First-principles data

[r²SCAN+rVV10] YOBr (yttrium oxybromide) in R3̄m: electron effective mass m* = 1.20 m₀
[r²SCAN+U] FeCmTeO₆ in P3̄1c: electron effective mass m* = 2.40 m₀
[GGA-PBEsol] hafnium tungsten oxide (HfWO₅) in C2/m, +0.5% axial strain in the [001] direction (remark: doubtful): electron effective mass m* = 1.33 m₀
[r²SCAN] LaHfO₂N (lanthanum hafnium oxynitride) in I2₁2₁2₁: electron effective mass m* = 0.71 m₀